DFT results

compound & symmetry & method & energy of mixing from Ga2VPO8 and Ga2NbPO8 in the P-4 structure [meV/atom] \\
\hline
Ga$_{4}$NbVP$_{2}$O$_{16}$ & #82 & PBEsol & -0.105 \\